DFT results

Task: estimate the PET-OMat-S (machine-learned potential) result for monoclinic Ti2ZrHfN2 in P21.
Answer: volume of the unit cell 170.1 Å³ and number of atoms in the cell 12